melt-quenched amorphous Ta₀.₆₂Zr₀.₂₇Si₀.₀₆Ba₀.₀₅O₂.₂₆
functional: r²SCAN+rVV10
remark: a learned potential made the glass
average Born effective charge of Ba: 2.93 e
average Born effective charge of O: -2.42 e
average Born effective charge of Si: 4.05 e
average Born effective charge of Ta: 5.87 e
average Born effective charge of Zr: 5.28 e

amorphous Zr90Ta10 oxide
functional: r²SCAN+rVV10
remark: a learned potential made the glass
average Born effective charge of O: -2.58 e
average Born effective charge of Ta: 6.03 e
average Born effective charge of Zr: 5.20 e